tetragonal CuFeAsI (space group P4/nmm, #129) by r2SCAN+rVV10 => unit-cell volume (8 atoms) 166.2 Å³
orthorhombic Pd2Y7Se2 (space group Imm2, #44) by r²SCAN => conventional cell volume (22 atoms) 566.0 Å³, volume per atom 25.73 Å³
tetragonal SnSe2 (space group I-42d, #122) by r²SCAN => cell volume (12 atoms) 389.9 Å³
V2RuSi2 (space group P4/mbm) by SG4 => unit cell volume (10 atoms) 127.8 Å³
La2Ag2O5 (space group C2/m) by GGA-PBEsol => conventional cell volume (18 atoms) 267.2 Å³, volume per atom 14.85 Å³
triclinic MnFe3Sb2P6O24 (space group P1, #1) by r2SCAN+U => conventional cell volume 472.7 Å³, number of atoms in the cell 36
orthorhombic WLiSbO6 (space group Pbcn, #60) by r²SCAN => cell volume 408.6 Å³, number of formula units Z 4
hexagonal Ta3PdS6 (space group P63/mcm, #193) by r²SCAN => unit cell volume 365.4 Å³, number of formula units Z 2
trigonal SnIn2ZnO6 (space group P-3m1, #164) by r2SCAN+rVV10 => conventional cell volume 118.9 Å³, number of atoms in the cell 10
LuIn3 (space group Pm-3m) by r²SCAN => cell volume V 94.84 Å³, number of atoms in the cell 4
monoclinic Pb8MnO (space group C2/m, #12) by r²SCAN => cell volume (40 atoms) 1102 Å³
CoAg3 (space group Pm-3m) by GGA-PBEsol (remark: not the ground state) => cell volume (Z = 1) 60.96 Å³